First-principles data

DFT (PBEsol) run on LaAu10Ag2 (P-1, No. 2), Li_Ag, 1 out of 4 finished: average DOS within approximately ±0.4 eV of the Fermi level = 0.296 states/eV per atom